Within B3PW91, AgCoSe2 [C2/m] is found to have a calculated band gap of 0.87 eV.
Within HSE06 with spin–orbit coupling, valence-band holes in BaCdAsF [P4/nmm, no. 129] is found to have a Seebeck coefficient at 900 K (doping 1e+18 per cm³) of 658 μV/K, a Seebeck coefficient at 900 K (doping 1e+19 per cm³) of 461 μV/K, a Seebeck coefficient at 900 K (doping 1e+20 per cm³) of 270 μV/K and a Seebeck coefficient at 900 K (doping 1e+21 per cm³) of 106 μV/K.